Computed values

Formula  Symmetry  Method  Remark  Piezoelectric matrix element e15 (stress-charge form) [C m⁻²]  Piezoelectric matrix element e31 (stress-charge form) [C m⁻²]  Piezoelectric matrix element e33 (stress-charge form) [C m⁻²]
Sr4BiNTe  I4mm  r2SCAN+rVV10 and r2SCAN  signs depend on the cell's orientation  0.20  -0.40  0.99